Calculated properties

According to r²SCAN, AgInF4 (space group I41/a) has a calculated Eg of 1.05 eV.

According to r2SCAN+rVV10, CaLiF3 (space group Cmcm) has a ρ_calc of 2.99 g cm⁻³, a ΔE vs. competing phases of 52 meV/atom and an E_coh of 5.09 eV per atom.

At the r²SCAN level, Os2LiNaO6 (space group Pc) shows a ρ_calc of 8.06 g cm⁻³, a ΔE vs. competing phases of 32 meV/atom and an E_coh of 5.04 eV per atom.

At the r2SCAN+rVV10 level, InScOCl2 (space group Cmcm) shows an E_f of -2.30 eV per atom.